Computed values

When ScZrZn<sub>3</sub> [Cmcm] is calculated with r2SCAN, the unit cell volume (20 atoms) is 356.3 Å³.